## LiBeGe (P4/nmm, no. 129), element: Ge
r²SCAN, harmonic results
single-axis r.m.s. atomic displacement √⟨u²⟩ of Ge at T = 298 K (r2SCAN meta-GGA): 0.110 Å